DFT results

Crystal, Space group, System, Method, Result
rhodium tin sulfide (RhSnS), P2_1/c, -, phonons at Γ and the response to a field (r2SCAN+rVV10), static dielectric constant used in AMSET 33.1; effective polar-mode energy E_po 27 meV
tungsten molybdenum oxide (W3MoO12), I4mm, at 9 GPa, CHGNet 0.3.0 (machine-learned potential), mean atomic volume 14 Å^3/atom